DFT results

crystal	symmetry	functional	result
trigonal RbCaSbBr6	P-31m	PET-OMat-S (machine-learned potential)	conventional cell volume (18 atoms) 715.2 Å³; volume per atom 39.73 Å³
hexagonal RbC8	P6/mmm	SevenNet-l3i5 (machine-learned potential)	unit cell volume (9 atoms) 126.8 Å³
orthorhombic ZnSb3O8	Immm	r2SCAN meta-GGA	volume of the unit cell (24 atoms) 286.6 Å³
monoclinic Al7N2P3As2	Cm	DFT-LDA	unit cell volume 477.3 Å³; number of formula units Z 2; volume per atom 17.05 Å³